DFT results

[r²SCAN] MgSc₂O (space group R3̄m): bulk modulus = 81 GPa
[r²SCAN] RuNi₂CoLa₈ (space group P2/m): nearest neighbours (La–Co) = 2.72 Å, nearest neighbours (La–Ni) = 2.77 Å, nearest neighbours (La–Ru) = 2.80 Å
[r²SCAN with HSE06 band edges] RbLiHfS3 (space group Cmcm), Rb antisite on the Li site, in the growth regime where the defect forms most readily (remark: further charges may be stable): formation energy with Fermi level in mid gap = 3.54 eV
[r²SCAN] RuLa₂LiO₆ (space group C2/m): formation energy = -2.8 eV per atom
[r²SCAN and r²SCAN+rVV10] CdAg₂SiSe₃S (space group Cm) (remark: signs depend on the cell's orientation): electrons' part of the Pockels coefficient (r51) = 1.15 pm/V, electrons' part of the Pockels coefficient (r13) = 1.20 pm/V, electrons' part of the Pockels coefficient (r23) = -1.30 pm/V, electrons' part of the Pockels coefficient (r42) = -1.30 pm/V, electrons' part of the Pockels coefficient (r11) = 1.33 pm/V, electrons' part of the Pockels coefficient (r31) = 1.11 pm/V
[r²SCAN] In₂Pt₉Fe (space group P4/mmm): states at Fermi level with spin-orbit coupling = 0.67 per eV per atom
[r²SCAN] SnTiHfC (space group P6̄m2): nearest neighbours (Ti–C) = 2.17 Å, nearest neighbours (Hf–C) = 2.26 Å, nearest neighbours (Ti–Sn) = 2.96 Å, nearest neighbours (Hf–Sn) = 3.06 Å
[r²SCAN] MnRaSbF (space group P4/nmm): Curie Weiss temperature = -1540 K